DFT-r2SCAN run on Rh6NiMo2 [C2/m, #12] finished: convex hull distance ΔE_hull = 77 meV per atom, E_coh = 5.55 eV atom⁻¹, DOS at EF = 0.95 per eV per atom, bare linear specific-heat coefficient γb = 20.16 mJ/(mol K²), ρ = 11.68 g/cm3
DFT-r2SCAN run on L21 GaMnIr2 finished: convex hull distance ΔE_hull = 0.0 meV per atom, E_coh = 5.58 eV atom⁻¹, DOS at EF = 0.43 per eV per atom, bare linear specific-heat coefficient γb = 4.08 mJ/(mol K²), ρ = 15.25 g/cm3, formation energy with SOC = -0.476 eV atom⁻¹
DFT-r2SCAN run on InAu3Mg [Cm, #8] finished: convex hull distance ΔE_hull = 54 meV per atom, E_coh = 3.22 eV atom⁻¹, DOS at EF = 0.23 per eV per atom, bare linear specific-heat coefficient γb = 2.70 mJ/(mol K²), ρ = 13.21 g/cm3, formation energy with SOC = -0.352 eV atom⁻¹
DFT-r2SCAN run on Zr3ON [R-3, #148] finished: convex hull distance ΔE_hull = 38 meV per atom, E_coh = 6.89 eV atom⁻¹, DOS at EF = 0.50 per eV per atom, bare linear specific-heat coefficient γb = 5.85 mJ/(mol K²), ρ = 6.99 g/cm3